Computed values

Ga2Ni4TaSc [Amm2, #38] | PBEsol+DMFT | coefficient of the T-linear term in the electronic heat capacity: 14.176 mJ/(mol K²)
NbRuBa2O6 [P4/mmm, #123], P4/mmm atomic arrangement with 33% mixed pairs | PBEsol+DMFT | coefficient of the T-linear term in the electronic heat capacity: 26.86 mJ/(mol K²)
AlTiO3 [R-3, #148] | PBEsol+DMFT | coefficient of the T-linear term in the electronic heat capacity: 23.175 mJ/(mol K²)
AlNi4 [I4/m, #87], (001) face, slab thickness = 3.5 Å | PBEsol+DMFT | coefficient of the T-linear term in the electronic heat capacity: 42.400 mJ/(mol K²)
Ru2N [I41/amd, #141] | PBEsol+DMFT | coefficient of the T-linear term in the electronic heat capacity: 13.308 mJ/(mol K²)
Cu3Au-type Pt3V, +1% [111] uniaxial strain | PBEsol+DMFT | coefficient of the T-linear term in the electronic heat capacity: 42.76 mJ/(mol K²)
Co2Sn3 [P63/mmc] | PBEsol+DMFT | coefficient of the T-linear term in the electronic heat capacity: 10.810 mJ/(mol K²)
In2Al2Cu2Fe [F222, #22] | PBEsol+DMFT | coefficient of the T-linear term in the electronic heat capacity: 31.101 mJ/(mol K²)
infinite-layer CuCaO2, +1.5% [110] uniaxial strain | PBEsol+DMFT | coefficient of the T-linear term in the electronic heat capacity: 3.940 mJ/(mol K²)
Ta5Mo [P4/mmm], (110) surface, 4.6 Å film | PBEsol+DMFT | coefficient of the T-linear term in the electronic heat capacity: 21.558 mJ/(mol K²)
Sn2FeY6 [P-62m, #189], (10-10) face, slab thickness = 13.9 Å | PBEsol+DMFT | coefficient of the T-linear term in the electronic heat capacity: 23.958 mJ/(mol K²)
Co2Ir3 [R-3m, #166] | PBEsol+DMFT | coefficient of the T-linear term in the electronic heat capacity: 40.290 mJ/(mol K²)
Nb2P3 [Cmcm, #63] | PBEsol+DMFT | coefficient of the T-linear term in the electronic heat capacity: 6.805 mJ/(mol K²)
ordered Hf0.8Ti0.2N [I4/m, #87], (110) face, slab thickness = 10.0 Å | PBEsol+DMFT | coefficient of the T-linear term in the electronic heat capacity: 1.792 mJ/(mol K²)
TiWCo5RuAl4 [Pmmm] | PBEsol+DMFT | coefficient of the T-linear term in the electronic heat capacity: 44.86 mJ/(mol K²)
ordered TiMnIrGa0.5Al0.5 [P-4m2, #115] | PBEsol+DMFT | coefficient of the T-linear term in the electronic heat capacity: 23.408 mJ/(mol K²)